Computed values

Li2PbCl4 [C2/m] by HSE06 => theoretical smallest direct gap 5.082 eV